Computed values

| crystal | space group | method | calculated band gap [eV] |
|---|---|---|---|
| orthorhombic CuGdO3 | Pnma | HSE06 | 1.54 |